Computed values

DFT-r2SCAN run on tetragonal SmTh₂SnC (P4/mmm) finished: cell volume V = 129.8 Å³, number of formula units Z = 1, volume per atom = 25.95 Å³
r2SCAN+rVV10 run on monoclinic Lu₂Pb₂O₇ (C2/m) finished: unit cell volume (22 atoms) = 360.4 Å³
HSEsol run on orthorhombic Li₂GeO₃ (Cmc2₁) finished: unit cell volume (Z = 4) = 248.4 Å³
DFT-PBEsol run on rhombohedral Li₂Cl₃ (R3̄c) finished: volume of the conventional unit cell (hexagonal axes, Z = 6) = 563.5 Å³
PET-MAD-S 1.6 (machine-learned potential) run on rhombohedral TaW (R3̄m) finished: cell volume V (hexagonal axes) = 104.6 Å³, number of atoms in the cell = 6
RPBE run on hexagonal CaHCl (P6₃/mmc) finished: cell volume V = 111.1 Å³, number of formula units Z = 2
DFT-PBEsol run on monoclinic Re₄Si₇ (Cm) finished: unit cell volume (44 atoms) = 598.0 Å³
revPBE run on cubic MgCu₂ (Fd3̄m) finished: unit cell volume = 358.6 Å³, number of atoms in the cell = 24, volume per atom = 14.94 Å³
MS2 run on gurimite (Ba₃V₂O₈) finished: cell volume (hexagonal axes, Z = 3) = 616.6 Å³, volume per atom = 15.81 Å³
MACE-MPA-0 (machine-learned potential) run on tetragonal NdNiSb₂ (P4/nmm) finished: volume of the unit cell = 191.3 Å³, number of formula units Z = 2
DFT-PBEsol run on InNbS4 (R-3m) finished: unit cell volume (hexagonal axes, 18 atoms) = 356.1 Å³
MACE-MPA-0 (machine-learned potential) run on monoclinic MgZn₃O₄ (Pc) finished: cell volume (16 atoms) = 197.6 Å³
r2SCAN+rVV10 run on alpha-rhombohedral B finished: unit cell volume (hexagonal axes) = 259.6 Å³, number of atoms in the cell = 36
DFT-PBEsol run on tetragonal Ti₂Mo₂CN (I4̄m2) finished: unit cell volume (12 atoms) = 148.4 Å³, volume per atom = 12.37 Å³
DFT-HSE06 run on cubic TiAuCuZn (F4̄3m) finished: cell volume = 238.0 Å³, number of formula units Z = 4
rVV10 run on 1T-TaS₂ finished: unit cell volume (3 atoms) = 59.91 Å³